DFT results

Crystal, Symmetry, Method, Result
Ge8Si7C, Cm, PBE, volume of the conventional unit cell (32 atoms) 657.8 Å³
La3Os4Ir2, P-3m1, r2SCAN+rVV10, volume of the conventional unit cell 341.6 Å³; number of formula units Z 2; volume per atom 18.98 Å³
PbZn4SeTe4, I4/mmm, rev-vdW-DF2, volume of the conventional unit cell (20 atoms) 513.1 Å³; volume per atom 25.65 Å³
InGa3PSb3, Amm2, r2SCAN+D4, volume of the conventional unit cell (16 atoms) 445.3 Å³
KPd3H, Pm-3m, r2SCAN+rVV10, volume of the conventional unit cell (Z = 1) 72.35 Å³; volume per atom 14.47 Å³
YCo2Ge2, I4/mmm, r²SCAN, volume of the conventional unit cell 157.9 Å³; number of atoms in the cell 10
YPdAuIn, F-43m, r²SCAN, volume of the conventional unit cell 321.8 Å³; number of formula units Z 4
B2 PdAl, Pm-3m, PBE0, volume of the conventional unit cell 28.42 Å³; number of formula units Z 1
Mn3TiN3, P4/mmm, r²SCAN, volume of the conventional unit cell 142.9 Å³; number of atoms in the cell 14
CaZnW2O8, I-4, PBEsol, volume of the conventional unit cell (Z = 2) 281.6 Å³
LaCu3As2, P-3m1, PET-OMat-S (machine-learned potential), volume of the conventional unit cell 105.3 Å³; number of atoms in the cell 6
Y-123 (yttrium barium copper oxide), -, r²SCAN, volume of the conventional unit cell 172.0 Å³; number of atoms in the cell 13; volume per atom 13.23 Å³
MgNi2B2O6, Pnnm, PBE+U, volume of the conventional unit cell (22 atoms) 206.6 Å³
Ba4Ge2O, P2_1/m, r²SCAN, volume of the conventional unit cell (Z = 2) 487.6 Å³
Al3SbAs2, Imm2, PET-OMat-S (machine-learned potential), volume of the conventional unit cell (Z = 2) 307.3 Å³; volume per atom 25.61 Å³
WMoS3Se, P3m1, r2SCAN+D3(BJ), volume of the conventional unit cell 111.1 Å³; number of formula units Z 1; volume per atom 18.52 Å³
2H-ScCuO2, P63/mmc, MACE-MPA-0 (machine-learned potential), volume of the conventional unit cell (Z = 2) 104.5 Å³
tetragonal iron disilicide, -, r2SCAN+rVV10, volume of the conventional unit cell (Z = 1) 36.57 Å³
CaSc2Ni3, P4/mmm, vdW-DF, volume of the conventional unit cell 106.8 Å³; number of atoms in the cell 6; volume per atom 17.79 Å³
W2MoPd, P4/mmm, vdW-DF2, volume of the conventional unit cell 67.60 Å³; number of formula units Z 1
SrMn6As4, P-6m2, r²SCAN, volume of the conventional unit cell 196.7 Å³; number of formula units Z 1
FeNi2, Immm, r²SCAN, volume of the conventional unit cell 65.52 Å³; number of atoms in the cell 6
Ba2RhPdSn4, Amm2, r²SCAN, volume of the conventional unit cell (16 atoms) 437.0 Å³; volume per atom 27.31 Å³
Cd2GeAs4, Pnma, r²SCAN, volume of the conventional unit cell 693.6 Å³; number of formula units Z 4
rock-salt cadmium sulfide, -, PBE, volume of the conventional unit cell 165.3 Å³; number of atoms in the cell 8
CsCuF5, Immm, HISS, volume of the conventional unit cell 235.3 Å³; number of atoms in the cell 14
V2Rh3, Immm, r²SCAN, volume of the conventional unit cell 135.4 Å³; number of atoms in the cell 10; volume per atom 13.54 Å³
TlSr2O3Cl, P-6m2, r²SCAN, volume of the conventional unit cell 138.9 Å³; number of formula units Z 1
InNbO4, P2/c, r2SCAN+rVV10, volume of the conventional unit cell 143.9 Å³; number of atoms in the cell 12
TiAl2, I4_1/amd, r²SCAN, volume of the conventional unit cell 376.8 Å³; number of formula units Z 8
HfZrSi2O8, P-42m, SevenNet-l3i5 (machine-learned potential), volume of the conventional unit cell 125.6 Å³; number of formula units Z 1; volume per atom 10.46 Å³
Bi2Sb4As3Se3, P-1, PBEsol, volume of the conventional unit cell 304.3 Å³; number of formula units Z 1